Computed values

rhombohedral GaTe [R-3m] was studied in HSE06 + spin-orbit coupling, where its undoped Seebeck coefficient (600 K) equals -69 μV/K and its undoped Seebeck coefficient (900 K) equals -79 μV/K.
Within r2SCAN + spin-orbit coupling, hexagonal Mo<sub>2</sub>Se<sub>3</sub>S [P-6m2] (remark: The undoped crystal's own electrons and holes change the coefficient by 10 μV/K or more up to 10¹⁹ per cm³ at 600 K and up to 10¹⁹ at 900 K, and the second set's often at heavier doping and lower temperature too. Those values, of which some even have their sign reversed, hang on the gap, and on giving electrons and holes the same relaxation time. r2SCAN usually makes a gap too narrow) is found to have a undoped Seebeck coefficient (a, 300 K) of -299 μV/K, a undoped Seebeck coefficient (a, 600 K) of -146 μV/K and a undoped Seebeck coefficient (a, 900 K) of -79 μV/K.
Within r2SCAN + spin-orbit coupling, Ba5Sn3 [I4/mcm] (remark: The undoped crystal's own electrons and holes change the coefficient by 10 μV/K or more up to 10²⁰ per cm³ at 300 K, up to 10²⁰ at 600 K and up to 10²¹ at 900 K, and the second set's often at heavier doping and lower temperature too. Those values hang on the overlap, and on giving electrons and holes the same relaxation time. r2SCAN can close a real gap. HSE06 gives these bands no gap) is found to have a undoped Seebeck coefficient (300 K) of 34 μV/K, a undoped Seebeck coefficient (600 K) of 36 μV/K and a undoped Seebeck coefficient (900 K) of 29 μV/K.
Within HSE06 + spin-orbit coupling, beta-SnS [Cmcm] is found to have a undoped Seebeck coefficient (a, 300 K) of 696 μV/K, a undoped Seebeck coefficient (a, 600 K) of 389 μV/K, a undoped Seebeck coefficient (a, 900 K) of 269 μV/K, a undoped Seebeck coefficient (b, 300 K) of -843 μV/K, a undoped Seebeck coefficient (b, 600 K) of -526 μV/K and a undoped Seebeck coefficient (b, 900 K) of -417 μV/K.
Within r2SCAN + spin-orbit coupling, tetragonal Zn<sub>2</sub>HgMg<sub>2</sub>Se<sub>5</sub> [I-4m2] is found to have a undoped Seebeck coefficient (900 K) of -560 μV/K.
Within r2SCAN + spin-orbit coupling, orthorhombic BiSbS<sub>3</sub> [Pnma] (remark: The undoped crystal's own electrons and holes change the coefficient by 10 μV/K or more up to 10¹⁸ per cm³ at 900 K, and the second set's often at heavier doping and lower temperature too. Those values hang on the gap, and on giving electrons and holes the same relaxation time. r2SCAN usually makes a gap too narrow. HSE06 gives these bands a gap of 1.39 eV) is found to have a undoped Seebeck coefficient (a, 600 K) of -523 μV/K, a undoped Seebeck coefficient (a, 900 K) of -342 μV/K, a undoped Seebeck coefficient (b, 600 K) of -636 μV/K and a undoped Seebeck coefficient (b, 900 K) of -434 μV/K.
Within r2SCAN + spin-orbit coupling, Ca5Te4S [Immm] is found to have a undoped Seebeck coefficient (900 K) of -219 μV/K.
InGa7As8 [F-43m] was studied in r2SCAN + spin-orbit coupling (remark: The undoped crystal's own electrons and holes change the coefficient by 10 μV/K or more up to 10¹⁸ per cm³ at 900 K, and the second set's often at heavier doping and lower temperature too. Those values hang on the gap, and on giving electrons and holes the same relaxation time. r2SCAN usually makes a gap too narrow. HSE06 gives these bands a gap of 1.00 eV), where its undoped Seebeck coefficient (600 K) equals -359 μV/K and its undoped Seebeck coefficient (900 K) equals -227 μV/K.